Computed values

Formula, Space group, System, Theory, Result
LiMn3S4F2, "P-3m1, #164", -, r2SCAN+rVV10, wavelength (dip in reflectance) 530 nm; reflectance (dip in reflectance) 23 %
BaMg(SeO4)2, "R-3, #148", -, DFT (r2SCAN), static permittivity 8.2
CoNiV2Sb4, "P-3m1, #164", -, hybrid DFT (HSE06), calculated band gap 0.00 eV
BaMg2P2(0001) [P-3m1]/SnO2(101) [P4_2/mnm], -, -, r2SCAN+rVV10 with HSE06 band edges, valence offset (film less substrate) 2.40 eV; conduction offset (film less substrate) 1.30 eV
CrOs3, P63/mmc, -, DFT (r2SCAN), calculated band gap 0.00 eV
Ba2Ga2As2P, "C2/m, #12", -, r2SCAN+rVV10, field gradient Vzz (P) 7.86 ×10²¹ V/m²; field gradient's asymmetry (P) 0.19
NbPd3, P63/mmc, -, BLYP, density of states within about 0.2 eV of the Fermi level 0.571 states/eV per atom
VIr3, Pm-3m, "+3% uniaxial strain along [001], other dimensions held", DFT (r2SCAN), lowest optical phonon at the zone centre (negative if imaginary) 77.40 cm⁻¹